Formula, Symmetry, Theory, Computed bandgap [eV]
K2PtS2, Immm, HSEsol, 2.36
K2MgH4, I4/mmm, HSE06+D3, 4.69